DFT-PBEsol predicts that MgCdHg2Te4 [Cm] has a volume of the conventional unit cell (16 atoms) of 545.9 Å³ and a volume per atom of 34.12 Å³.